First-principles data

BaAg2BiAs (P4/nmm, tetragonal) by r²SCAN+rVV10 => volume 26 Å³/atom
AuInS (P21/c), S on In's site by r²SCAN with HSE06 band edges => unpaired electrons (charge +1) 0.00, unpaired electrons (charge 0) 1, unpaired electrons (charge -1) 0.00
PdSb (I4/m, tetragonal), NSP calculation by r2SCAN meta-GGA => density 8.34 g/cm³, cohesive energy 3.55 eV/atom, states at Fermi level 0.507 per eV per atom; vs experiment: PdSb (sudburyite, P63/mmc): density 9.37 g/cm³
SrInN (P4/nmm, tetragonal) by HSE12s => lowest optical phonon at the zone centre (negative if imaginary) 84.00 cm⁻¹
Sc3GaO6 (R-3, rhombohedral), N_O center, 18f (0.03, 0.21, 0.4), growth conditions giving the lowest defect formation energy by r²SCAN with HSE06 band edges => formation energy with Fermi level at valence band top (charge 0) 3.21 eV, formation energy with Fermi level at valence band top (charge -1) 5.44 eV
AgSnGaF6 (P312, trigonal), (11-20) biaxial strain, ε_∥ = -3%, ε_⊥ = 0 by HSE06+BSE => binding energy of the lowest direct exciton 1.518 eV, refractive index at 589 nm with excitons 1.851
RbSc(SeO4)2 (P-3, trigonal) by r2SCAN meta-GGA => electron mass (in the ab plane) 1.6 m_e, electron mass (along c) 32 m_e
Fe5Al4Si (C2/m) by r2SCAN meta-GGA => formation energy -0.2 eV/atom
A-La2O3, (Ge_La + O_i) complex by HSE06 hybrid DFT (remark: some electrons of Ge_La–O_i(-5) may be the host's own; the host may rearrange around Ge_La–O_i(-5); shallow levels aren't counted) => lowest stable charge -5 e
BaAgCuSe2 (Cmme) by r²SCAN+rVV10 shifted to the HSE06 gap => refractive index at long wavelengths 2.68, electronic permittivity 7.16, refractive index at 589 nm 2.99, birefringence at long wavelengths 0.225, birefringence at 589 nm 0.443, onset of direct absorption at 1 per μm 2.30 eV
TiV2CN2 (I4mm, tetragonal) by DFT (PBEsol) => theoretical band gap 0.0 eV
ScCrPt6 (P4/mmm) by r2SCAN meta-GGA => states at Fermi level with spin-orbit coupling 1.02 per eV per atom, cohesive energy with spin-orbit coupling 5.48 eV/atom
BaAu2GaSn (I-4m2, tetragonal) by r2SCAN meta-GGA => states at the Fermi level 0.46 per eV per atom
Y5PdSe4 (C2/m) by r2SCAN meta-GGA => shear modulus 40.5 GPa, Young's modulus 103 GPa, Poisson ratio 0.27, density 5.94 g/cm³, hydrostatic bulk modulus 73.8 GPa, universal anisotropy index 0.83
GeTe(100) (Fm-3m) with a Sc2O2S(0001) (P63/mmc) overlayer by r²SCAN+rVV10 => work of separation 0.38 J/m², shortest distance across 3.16 Å, interface dipole 0.13 eV
NaPrTe2 (Fd-3m, cubic), N_Te center by r²SCAN+rVV10 with HSE06 band edges (remark: 4f levels left out) => transition level above valence band (0/-1) 0.05 eV, transition level below conduction band (0/-1) 1.58 eV
orthorhombic Pr2NiO4 (Cmce, orthorhombic) by r²SCAN+U => distance to the next valence band of its spin 0.77 eV
Ba2TeSe5 (Cm, monoclinic), T = 300 K by r²SCAN+rVV10 => frequency below which heat is carried (50%) 30 cm-1, frequency below which heat is carried (90%) 68 cm-1
Zr4Ni3Al16 (P4/mmm, tetragonal) by r2SCAN meta-GGA (remark: metallic, and in good metals electrons carry most of the heat) => bulk over shear modulus 1.89, longitudinal sound speed 6.81 km/s, transverse sound speed 3.80 km/s, mean sound speed 4.23 km/s, Debye temperature 498 K, minimum lattice thermal conductivity 1.3 W/(m K)
Ba11W4O23 (P1, triclinic) by r2SCAN meta-GGA => electron density of states mass 3.2 m_e, effective density of conduction states at 300 K 1.4e+20 per cm³, distance to the next conduction band 0.02 eV, hole mass 26 m_e, hole density of states mass 13 m_e, effective density of valence states at 300 K 1.2e+21 per cm³
CaAg2GeSe4 (I222, orthorhombic), electrons by HSE06 with spin–orbit coupling => highest power factor over relaxation time (300 K) 6.3 ×10¹⁰ W/(m K² s), highest power factor over relaxation time (600 K) 23 ×10¹⁰ W/(m K² s), highest power factor over relaxation time (900 K) 36 ×10¹⁰ W/(m K² s)
Cu6CoGeS8 (F-43m) by HSE06 hybrid DFT => theoretical gap of one spin 1.84 eV
SrB2S4 (P21/c), Sr vacancy by r²SCAN with HSE06 band edges => unpaired electrons (charge +2) 0.00, unpaired electrons (charge 0) 0.00, unpaired electrons (charge -1) 1, unpaired electrons (charge -2) 0.00
ZnAl2SiN4 (Cmc21, orthorhombic), NSP calculation by r2SCAN meta-GGA => density 4.09 g/cm³, cohesive energy 5.33 eV/atom
scheelite-type KIO4 by HSE06 hybrid DFT => theoretical band gap 4.4 eV
YScIn2N4 (P4/mmm, tetragonal), +1.2% (001) biaxial strain by rSCAN => volume 13 Å³/atom
B2Cl4 (Pbca) by r²SCAN+rVV10 => electron density of states mass 1.8 m_e, effective density of conduction states at 300 K 6.2e+19 per cm³, distance to the next conduction band 0.00 eV, hole mass 4.5 m_e, hole density of states mass 3.9 m_e, effective density of valence states at 300 K 1.9e+20 per cm³
wurtzite AlN (P63mc), Ge on Al's site by r2SCAN meta-GGA => transition level above valence band (+1/-1) 4.16 eV
CaCrB3O7 (Cmme, orthorhombic) by r²SCAN+U => highest phonon frequency 1379 cm-1, highest longitudinal phonon frequency at gamma 1362 cm-1, mean phonon frequency 587 cm-1, Debye temperature of the mean phonon frequency 1126 K, widest phonon gap 19 cm-1, zero point energy 109.2 meV/atom
Y3Rh6Si5 (Pmmn, orthorhombic) by r2SCAN meta-GGA => formation energy -1.1 eV/atom
SiAsTe3 (R-3, rhombohedral), electrons by HSE06 with spin–orbit coupling => highest power factor over relaxation time (with a coefficient of at least 100 microvolt per K, 300 K) 12 ×10¹⁰ W/(m K² s)
Ge2SO3 (P21, monoclinic) by HSE06 hybrid DFT => mean electron effective mass 0.45 m_e